Simulation summary

r2SCAN+rVV10 gives tetragonal Sn$_4$ZnSeTe$_4$ [I4mm] a unit cell volume (20 atoms) of 583.4 Å³ and a volume per atom of 29.17 Å³.

r2SCAN+rVV10 gives manganocolumbite (manganese(II) niobate) a unit cell volume of 416.2 Å³ and a number of formula units Z of 4.